DFT results

the manganese cobalt rhodium arsenide Mn3Co2RhAs3 (space group Amm2) was studied in r2SCAN meta-GGA, where its largest local moment equals 3.80 μ_B, its μ_0M_s equals 0.91 T, its magnitude of the spin polarisation P at the Fermi energy equals 22 % and its magnetic energy difference ΔE = E_other − E_FM (lowest-energy other order) equals 11 meV per magnetic atom.